HTT La2NiO4; HISS; unit cell volume 186.5 Å³; number of atoms in the cell 14